DFT results

CdGaInO₄ [#160]
functional: r2SCAN+D3(BJ)
volume of the unit cell (hexagonal axes): 265.1 Å³
number of formula units Z: 3

La4RhAu3 [Pmm2]
functional: r²SCAN
volume of the unit cell: 214.4 Å³
number of formula units Z: 1
volume per atom: 26.80 Å³